DFT results

Sr2Ga3 (space group Cmcm) by DFT (r2SCAN) => magnetic moment per atom 0.0 μ_B/atom
CeFePN (space group P4/nmm) by DFT (r2SCAN) => calculated band gap 0.0 eV